Crystal	Space group	Theory	Spin polarization ratio at the Fermi energy (absolute value) [%]
Cd2Ti	C2/m	r2SCAN+rVV10	0.00